DFT results

Within PBEsol+DMFT, β-GaCo is found to have a largest lasting moment of a d shell in the paramagnet of 0.214 μB, a largest instantaneous moment of a d shell of 1.370 μB and a mass enhancement of the quasiparticles of 1.487. V2AlC MAX phase in P63/mmc was studied in PBEsol+DMFT, where its largest lasting moment of a d shell in the paramagnet equals 0.073 μB, its largest instantaneous moment of a d shell equals 1.790 μB and its mass enhancement of the quasiparticles equals 1.212.